Simulation summary

At the r²SCAN+rVV10 level, Mn4Co5Ga [P4/mmm] shows a unit cell volume of 114.7 Å³, a number of formula units Z of 1 and a volume per atom of 11.47 Å³.

According to r²SCAN, AgMgInTe3 [Cm] has a unit cell volume of 408.6 Å³ and a number of atoms in the cell of 12.

According to HSE, In5AlP4As2 [P3m1] has a unit cell volume of 308.0 Å³ and a number of formula units Z of 1.

According to rev-vdW-DF2, TaReS3Te [P3m1] has a unit cell volume of 119.6 Å³ and a number of atoms in the cell of 6.